Computed values

Al10Cu17.9Ni14.6Ti5Zr52.5 glass | DFT-r2SCAN (remark: a learned potential made the glass) | specific electrical resistance at 300 K (Kubo-Greenwood): 174 uOhm cm
Ni21Ta48Ti31 glass | DFT-r2SCAN (remark: a learned potential made the glass) | specific electrical resistance at 300 K (Kubo-Greenwood): 156 uOhm cm
amorphous Zr71Au19Cu10 | DFT-r2SCAN (remark: a learned potential made the glass) | specific electrical resistance at 300 K (Kubo-Greenwood): 172 uOhm cm
amorphous N47Mo36Si17 | DFT-r2SCAN (remark: a learned potential made the glass) | specific electrical resistance at 300 K (Kubo-Greenwood): 532 uOhm cm
Mo72Ti16Y12 glass | DFT-r2SCAN (remark: a learned potential made the glass; some cells are partly ordered) | specific electrical resistance at 300 K (Kubo-Greenwood): 129 uOhm cm